Compound  Space group  System  Functional  Remark  Result
La₈Ge₃Se₄S  R3̄m  -  r²SCAN+rVV10  -  states at the Fermi level 0.28 per eV per atom
Bi₂TeS₅  Cmcm  -  r²SCAN shifted to the HSE06 gap + spin-orbit coupling  -  computed onset above band gap 0.17 eV; onset of direct absorption at 10 per μm 0.93 eV; direct absorption at 589 nm 29 per μm; efficiency of an ideal solar cell 0.5 μm thick by direct absorption 17.8 %
SnCa₆O₈  Fm3̄m  point defect Snᵢ, at the chemical potential limit most favorable to the defect  r²SCAN with HSE06 band edges  -  formation energy with Fermi level at valence band top (charge +3) -6.23 eV; formation energy with Fermi level at valence band top (charge +2) -4.45 eV; formation energy with Fermi level at valence band top (charge +1) -0.20 eV; formation energy with Fermi level at valence band top (charge 0) 3.66 eV; formation energy with Fermi level at valence band top (charge -1) 8.47 eV
CoMn₃Si₄  R3  point defect Hᵢ  r2SCAN  -  binding energy of one added H atom -0.63 eV; volume that one added H atom takes up 0.5 Å³; change of the cell's net moment with one H atom added -1.48 μB; net moment lost on adding one H atom 1.48 μB
FeCuZn  I4mm  -  r2SCAN  -  states at the Fermi level 0.44 per eV per atom
IrRh₃Sr₈O₁₆  I4̄  -  r2SCAN  -  plasma frequency 1.60 eV; rms Fermi velocity 1.95 ×10⁵ m/s; resistivity times mean free path 42.5 ×10⁻¹⁶ Ω m²; lowest plasma frequency 0.12 eV; highest plasma frequency 1.95 eV; resistivity times mean free path along best axis 28.4 ×10⁻¹⁶ Ω m²
Al₂GaIr₂NiHf₃  Amm2  -  r2SCAN  -  nearest neighbours (Ni–Al) 2.46 Å; nearest neighbours (Ni–Ga) 2.48 Å; nearest neighbours (Ir–Al) 2.72 Å; nearest neighbours (Hf–Ir) 2.74 Å
Ga₂ZnGeN₄  Pmn2₁  temperature: 300, grain: 20  r2SCAN  -  lattice thermal conductivity in its best direction at 300 K by the Boltzmann equation in r2SCAN 93.85 W/(m K); mean lattice thermal conductivity with one isotope of each element at 300 K by the Boltzmann equation in r2SCAN 98.41 W/(m K); share of the heat-carrying phonons' scattering that is by four-phonon collisions at 300 K by the Boltzmann equation in r2SCAN 3.6 %; free path beyond which half of the heat is carried at 300 K by the Boltzmann equation in r2SCAN 540.4 nm; lattice thermal conductivity along a at 300 K by the Boltzmann equation in r2SCAN 88.61 W/(m K); lattice thermal conductivity along b at 300 K by the Boltzmann equation in r2SCAN 88.19 W/(m K)
chalcopyrite CuGaSe2  I-42d  +2.25% biaxial strain in the (110) plane, other dimensions held  PET-OMat-S+D3(BJ) (machine-learned potential)  -  lowest optical phonon at the zone centre (negative if imaginary) 58.70 cm⁻¹
Na₃K₅I₈  R3̄m  -  r²SCAN+rVV10  -  mean Bader basin volume (K) 22.3 Å³; mean Bader basin volume (Na) 10.8 Å³; mean Bader basin volume (I) 60.1 Å³
crystalline W₃AlC₄ gate electrode on a-HfO₂, with 4.5 O/nm² at the interface  -  -  r²SCAN with HSE06 band edges  a learned potential made the glass; doubtful  hole barrier 3.946 eV
LaH₂Br  R3̄m  applied [112̄0]–[0001] shear of +2.25%  r²SCAN+D3(BJ)  -  electron effective mass 2.32 m_e
SnAg₂AsSe₄  P1  -  LDA  -  density of states within about 0.4 eV of the Fermi level 0.388 states/eV per atom
pyroxene MnNaGe₂O₆  -  -  r²SCAN+U  -  field gradient Vzz (Na) -1.10 ×10²¹ V/m²; field gradient's asymmetry (Na) 0.81; quadrupole coupling size (Na) 2.77 MHz; highest NQR line (Na) 1.53 MHz; field gradient Vzz (Mn) -3.71 ×10²¹ V/m²; field gradient's asymmetry (Mn) 0.43
V2Nb4C3  P-3m1  -  HSE06  -  volume 12.8 Å³/atom
Pd₂RhY₆  Immm  -  r2SCAN  -  formation energy -0.58 eV/atom
Co₃AsO₈  R3̄m  20 GPa  PBEsol  -  density of states within about 0.4 eV of the Fermi level 0.659 states/eV per atom; spin polarisation near the Fermi level -66.86 %; largest spin moment on one atom 0.509 μB
Cd₅B₃O₉Cl  Cm  -  r²SCAN shifted to the HSE06 gap  -  refractive index at long wavelengths 1.84; electronic permittivity 3.38; refractive index at 589 nm 1.87; birefringence at long wavelengths 0.064; birefringence at 589 nm 0.070; Abbe number 41
C₁₉H₂₄N₄O₂  P1  -  r²SCAN + spin-orbit coupling  -  valence spin splitting 0.00 meV; conduction spin splitting 0.00 meV
Ni2ZrTiO6  R3  -  HSE06  -  volume 10.7 Å³/atom
alpha-UNa₂O₄  -  applied [010]–[100] shear of +4.5%  LDA  doubtful  electron effective mass 8.13 m_e
BaHf(BO3)2  R-3c  at 300 K  r2SCAN  -  cubic forces at classical thermal displacements percent of harmonic 13; four phonon percent of heat carrying phonons scattering 30; tunnelling percent of conductivity 18
V12Al3C8  P63/mcm  -  r²SCAN+DMFT at 600 K with a fixed double counting, paramagnetic  -  paramagnet's gap by DMFT 0.0 eV; mass enhancement by DMFT 1.19; electronic heat capacity coefficient γ by DMFT, per formula unit 29.0 mJ/(mol K²); largest instantaneous local moment along one axis by DMFT 1.77 μB; paramagnet's largest lasting local moment along one axis by DMFT 0.10 μB
Y6PtTe2  P-62m  -  r²SCAN+rVV10  -  elastic constant (C11) 98.2 GPa; elastic constant (C12) 57.7 GPa; elastic constant (C13) 43.6 GPa; elastic constant (C33) 109 GPa; elastic constant (C44) 51.7 GPa
YLaO₃  Ibca  -  r2SCAN  -  strongest infrared line 327 cm-1; strongest infrared line's intensity 764 km/mol; total infrared intensity 4405 km/mol; highest polar longitudinal frequency 589 cm-1
PuBaKO₄  I4mm  -  HSE06  -  computed band gap 2.73 eV
SnCuYSe₃  P2₁/m  at a temperature of 300 K  r2SCAN  -  lattice thermal conductivity 1.2 W/(m K); isotopically pure lattice thermal conductivity 1.2 W/(m K); lattice thermal conductivity in 100 nm grains 0.94 W/(m K); lattice thermal diffusivity 0.73 mm²/s; isochoric heat capacity 1.63 MJ/(m³ K); heat capacity weighted anharmonic linewidth percent of frequency 5.0
AlVAsO6  P42nm  at 600 K  r²SCAN+U  -  median free path (heat carriers) 24 nm; median speed (heat carriers) 5.0 km/s; median lifetime (heat carriers) 3.8 ps
Mn₈Bi₃LaO₂₀  Pm  -  r²SCAN+U  -  electrons per atom (filled shells, La 5d) 1.1; band centre from the valence band top (filled shells, La 5d) -3.63 eV; electrons per atom (filled shells, La 4f) 0.2; band centre from the valence band top (filled shells, La 4f) -2.58 eV; electrons per atom (filled shells, Bi 6s) 1.8; band centre from the valence band top (filled shells, Bi 6s) -8.19 eV
Li₄MnO₆  R3c  -  HSE06  -  volume 9.6 Å³/atom
amorphous AsSbSe (atomic ratio As:Sb:Se = 18:27:55)  -  -  r2SCAN  a learned potential made the glass  static dielectric constant 22.221
Ga₂Pd₈P  P4/mmm  -  r2SCAN  -  states at the Fermi level 0.29 per eV per atom